Computed values

Calculations on a (100)-oriented film of RhIr2Fe (about 8 Å thick ({110} on the underlying tetragonal axes), with Cr for the outermost Fe) with PBEsol+DMFT yield a largest persistent d-electron local moment in the paramagnet of 2.263 Bohr magnetons and a largest instantaneous d-shell moment m_inst of 2.966 Bohr magnetons.